First-principles data

LaAu$_{5}$In [I-4m2, No. 119] was studied in r2SCAN, where its average volume per atom equals 21 Å³ per atom.